r2SCAN with HSE06's shift predicts that amorphous Al$_{0.38}$B$_{0.37}$Si$_{0.25}$O$_{0.953}$N$_{0.448}$ (remark: a learned potential made the glass) has a calculated optical band gap (Tauc) of 5.520 eV and a refractive index at 633 nm of 1.693.
DFT (r2SCAN) predicts that Au$_4$HfSc in P4/mmm has a number of 3d electrons per scandium atom in filled states of 1.9, an occupied Sc 3d band centre relative to E$_F$ of -2.78 eV, a number of 5d electrons per hafnium atom in filled states of 3.1, an occupied Hf 5d band centre relative to E$_F$ of -3.39 eV, a number of 5d electrons per gold atom in filled states of 9.6 and an occupied Au 5d band centre relative to E$_F$ of -5.30 eV.
DFT (r2SCAN) predicts that Pt$_4$BeS$_5$ in P4$_2$/m has an E$_{form}$ of -0.55 eV per atom.
OFR2 predicts that B2 CuPd has an ε$_d$ of occupied Cu states of -1.96 eV.